Computed values

NaCl-type BaSe; LAK; volume of the unit cell (8 atoms) 302.6 Å³
Gd3Si2O6Cl5 (C2/m); DFT (r2SCAN); unit cell volume 1279 Å³; number of atoms in the cell 64
YBi7O12 (P1); DFT (r2SCAN); cell volume V (Z = 1) 343.8 Å³; volume per atom 17.19 Å³
ordered AgGa₁.₅Al₁.₅ (R32); DFT (LDA); unit cell volume (hexagonal axes, 24 atoms) 392.6 Å³; volume per atom 16.36 Å³
AuInO (P4/mmm); SevenNet-l3i5 (machine-learned potential); cell volume V 50.99 Å³; number of atoms in the cell 3
Mg8S7Se (P3m1); SevenNet-l3i5 (machine-learned potential); conventional cell volume 377.3 Å³; number of atoms in the cell 16
AgAuIn4 (I422); DFT (r2SCAN); conventional cell volume (Z = 2) 267.3 Å³; volume per atom 22.27 Å³
B1 LaP; DFT (PBE); cell volume V (Z = 4) 221.9 Å³
NbScO₄ (I4̄m2); DFT (PBEsol); cell volume V 156.5 Å³; number of formula units Z 2
CoZn₂MnSe₄ (P4̄2m); HSE03; volume of the conventional unit cell 194.7 Å³; number of formula units Z 1; volume per atom 24.33 Å³
Ti₂CaO₅ (Pmmn); GFN1-xTB (tight binding) (remark: doubtful: it relaxed to a cell whose proportions differ from the given one's by over 8%); unit cell volume 157.9 Å³; number of formula units Z 2
PdMgS₂Cl₂ (P3̄m1); optB86b-vdW; unit cell volume 125.1 Å³; number of formula units Z 1
BiScLi₂S₄ (C2/m); vdW-DF; cell volume 336.3 Å³; number of atoms in the cell 16
Pd₂BaH (Fd3̄m); DFT (r2SCAN); cell volume V 577.6 Å³; number of atoms in the cell 32
Ge₂TeI₂ (P3̄m1); r2SCAN+D4; conventional cell volume 161.4 Å³; number of atoms in the cell 5
hcp Er; DFT (r2SCAN); unit cell volume 62.32 Å³; number of atoms in the cell 2; volume per atom 31.16 Å³